Computed values

Compound; Space group; Functional; Total spin moment [μB/formula unit]
rhombohedral KNaTaWO6; R3m, no. 160; r²SCAN; 0.00
monoclinic Zn2Si2Sb3P; C2, no. 5; r²SCAN; 0.00
Fe5Ni4; I4/mmm; r²SCAN; 17.02
tetragonal KAuS2; P4/mbm, no. 127; HSEsol; 0.00